Crystal; Space group; System; Method; Magnetic ions' share of the states at the poorer edge of the gap by DMFT, taken as 0 if there is no gap or a wide band sets it [%]
cubic Mn₂CoAl; F-43m, no. 216; -; r2SCAN+DMFT at 600 K with a fixed double counting; 0.00
hexagonal NbMn₂; P6₃/mmc, no. 194; double counting: fixed, bands: pbesol, kelvin: 600; PBEsol+DMFT at 600 K with a fixed double counting; 0.00
cubic Pd₂₀Au₃Ge₆; Fm-3m, no. 225; double counting: fixed, bands: pbesol, kelvin: 600; PBEsol+DMFT at 600 K with a fixed double counting; 0.00
orthorhombic Mo₃NiB₃; Cmcm, no. 63; -; r2SCAN+DMFT at 600 K with a fixed double counting; 0.00
tetragonal LiZn₃Ti₂V₂N₈; P-4, no. 81; double counting: fixed, bands: pbesol, kelvin: 600; PBEsol+DMFT at 600 K with a fixed double counting; 0.00
monoclinic CoPd₁₁Si₄; Pm, no. 6; double counting: fixed, bands: pbesol, kelvin: 600; PBEsol+DMFT at 600 K with a fixed double counting; 0.00
tetragonal Ni₂Pd₆Ag; I4/mmm, no. 139; double counting: fixed, bands: r2scan, kelvin: 600; r2SCAN+DMFT at 600 K with a fixed double counting; 0.00
orthorhombic SrCoN; Pbcm, no. 57; double counting: following, bands: r2scan, kelvin: 600; r2SCAN+DMFT at 600 K; 0.00
orthorhombic TiPdAu₂; Pmmn, no. 59; -; r2SCAN+DMFT at 600 K with a fixed double counting; 0.00
orthorhombic MgCoZn; Imma, no. 74; double counting: fixed, bands: pbesol, kelvin: 600; PBEsol+DMFT at 600 K with a fixed double counting; 0.00
MgCo; Fd-3m; double counting: fixed, kelvin: 600; PBEsol+DMFT at 600 K with a fixed double counting; 0.00
Li2Fe3Pd3Al8; Pm-3m; double counting: fixed, kelvin: 600; PBEsol+DMFT at 600 K with a fixed double counting; 0.00
orthorhombic Mn₅Ga₃; Cmmm, no. 65; -; PBEsol+DMFT at 600 K with a fixed double counting; 0.00
tetragonal GaMoO₄; I4₁md, no. 109; -; r2SCAN+DMFT at 600 K; 76
cubic CoO₂; Pa-3, no. 205; double counting: following, kelvin: 600; PBEsol+DMFT at 600 K; 85
tetragonal Co₄Ni₇PtH; P4/mmm, no. 123; double counting: fixed, bands: r2scan, kelvin: 600; r2SCAN+DMFT at 600 K with a fixed double counting; 0.00